r2SCAN with HSE06 band edges run on NaCuTiS3 [Pnma] (remark: only lower bounds) finished: p type limit above valence band = -0.37 eV, n type limit below conduction band = -0.29 eV
r2SCAN+rVV10 with HSE06 band edges run on MgGeTe2 [R-3m] finished: p type limit above valence band = -0.08 eV, n type limit below conduction band = 0.73 eV
r2SCAN with HSE06 band edges run on BiCuPtS3 [P212121] finished: p type limit above valence band = -0.39 eV, n type limit below conduction band = -0.13 eV
r2SCAN with HSE06 band edges run on LuYO2(O2) [Cm] (remark: only lower bounds) finished: p type limit above valence band = 0.05 eV, n type limit below conduction band = 3.12 eV
r2SCAN with HSE06 band edges run on β-RuP4 [P-1] finished: p type limit above valence band = -0.34 eV, n type limit below conduction band = -0.49 eV